Formula & Space group & Functional & Volume of the unit cell [Å³] & Number of atoms in the cell \\
\hline
Ge2SnS3 & Pmmn & DFT-PBEsol & 253.7 & 12 \\